First-principles data

| Crystal | Symmetry | System | Theory | Remark | Result |
|---|---|---|---|---|---|
| (11-20) Fe3MnZr2 surface | R-3m, #166 | - | r2SCAN | - | E_surf 2.4 J m⁻² |
| (001) In4Ni3 surface | C2/m, #12 | d_slab = 9.8 Å | r2SCAN | - | N(E) within ~0.2 eV of E_F 0.600 states/eV per atom |
| Ga3Ni2Mg2 | C2/m, #12 | - | r2SCAN | - | R at λ = 450 nm 51 %; R at λ = 550 nm 57 %; R at λ = 633 nm 56 %; R at λ = 650 nm 56 % |
| vaterite-type yttrium orthoborate | C2/c, #15 | mobile electrons | HSE06 + spin-orbit coupling | - | highest power factor normalised by the relaxation time at 300 K 14 ×10¹⁰ W/(m K² s); highest power factor normalised by the relaxation time at 600 K 26 ×10¹⁰ W/(m K² s); highest power factor normalised by the relaxation time at 900 K 35 ×10¹⁰ W/(m K² s) |
| TaAl | Cmcm | - | PBEsol | - | softest optical mode frequency at q = 0 (negative if unstable) 56.94 cm⁻¹ |
| V2CSe | P6_3/mmc, #194 | - | r2SCAN | - | g(E_F) 0.65 per eV per atom |
| CuAsO4 | C2/m, #12 | - | r2SCAN + spin-orbit coupling | - | r2SCAN+SOC band gap 0.78 eV |
| InRu5Ta4 | P4/mmm, #123 | - | r2SCAN | - | calculated VBM–CBM gap 0.0 eV |
| Bi5Sc6Te | C2/m, #12 | - | PBEsol | - | calculated density 7.71 g/cm³; formation energy with respect to competing phases 4 meV per atom; density of states at the Fermi level 0.29 per eV per atom |
| C10H10Cl2CdN6O2 | P-1, #2 | external pressure of 1 GPa | PET-OMat-S+D3(BJ) (machine-learned potential) | - | average volume per atom 10 Å³/atom |
| SrCaSn | Pnma | interstitial Sn, in the growth that favours it most | r2SCAN with HSE06 band edges | - | defect formation energy at mid-gap 2.05 eV |
| CuGeON | Pmc2_1, #26 | - | r2SCAN | signs depend on the cell's orientation | lattice-mediated part of the Pockels coefficient r23 0.45 pm/V; lattice-mediated part of the Pockels coefficient r33 0.03 pm/V; lattice-mediated part of the Pockels coefficient r42 -0.12 pm/V; lattice-mediated part of the Pockels coefficient r51 0.02 pm/V; lattice-mediated part of the Pockels coefficient r13 -0.04 pm/V |
| beta-GeS2 | P21/c | Co on Ge's site, site 4e at 0.33 0.15 0.72, in the growth that favours it most | r2SCAN+rVV10 with HSE06 band edges | - | defect formation energy at mid-gap 1.82 eV |
| junction between KNbO3 and SrZrO3 on PrScO3(001) | - | - | a dielectric-dependent hybrid + spin-orbit coupling | - | hole barrier from KNbO3 into SrZrO3 0.573 eV; calculated bandgap of KNbO3 2.821 eV; calculated bandgap of SrZrO3 5.876 eV |
| Mg2Pt3In | P-3m1 | - | r2SCAN | - | C_abs/V of a small sphere in water (400–700 nm) 24 μm²/μm³; C_abs/V of a small sphere in water (700–1350 nm) 4.0 μm²/μm³ |
| Cu2Co2Ca3P4 | P-3m1, #164 | - | r2SCAN | - | calcium 3d density of states at the Fermi energy per eV per calcium atom 0.29; cobalt 3d density of states at the Fermi energy per eV per cobalt atom 1.21; copper 3d density of states at the Fermi energy per eV per copper atom 0.094; phosphorus 3p density of states at the Fermi energy per eV per phosphorus atom 0.27 |
| V3Na5F12 | P-62m, #189 | - | r2SCAN+U | - | local magnetic moment on V 2.01 μ_B |
| ScNiLa2Se5 | Cmc2_1, #36 | - | HSE06 | - | largest unsigned sphere-projected magnetic moment among nickel sites 0.91 μ_B |
| orthorhombic W2C (101)/orthorhombic PbZrO3 (011) interface | - | - | r2SCAN+rVV10 | - | shortest interatomic distance across the interface 1.91 Å; potential step due to the interface dipole -0.0800 eV |
| Fe4YbGe2 | P4_2/mnm, #136 | - | r2SCAN | - | lightness in the CIE L*a*b* color space 76; redness (a*) 2; yellowness (b*) 5 |
| Bi3B5O12 | Pnma, #62 | F dopant on an O site (F_O), Wyck. 4c, x/a = 0.34, y/b = 0.25, z/c = 0.15 | r2SCAN+rVV10 with HSE06 band edges | - | number of unpaired electrons (q = +1) 0.00; number of unpaired electrons (q = 0) 1; number of unpaired electrons (q = -1) 0.00 |
| Rb2TlGa3F12 | R-3m | - | r2SCAN shifted to the HSE06 gap | - | n(E ⊥ c) at 589 nm 1.52; refractive index n in the crystallographic c direction at λ = 589 nm 1.54 |
| chalcopyrite GaAs0.5P0.5 | I-42d, #122 | - | r2SCAN + spin-orbit coupling | - | undoped a-axis Seebeck coefficient at 900 K -369 uV/K; undoped thermopower at 900 K with ∇T along c -309 uV/K |
| MgRaSi | P4/nmm, #129 | - | r2SCAN | - | density of states at the Fermi level with spin-orbit coupling 0.08 per eV per atom |